First-principles data

HgGaON in Pca2$_{1}$, orthorhombic by HSE06 hybrid DFT → unit cell volume (16 atoms) 223.2 Å³
zinc tin sulfide ZnSn$_{4}$S$_{5}$ in I4/mmm, tetragonal by GGA-PBE → unit cell volume (20 atoms) 504.3 Å³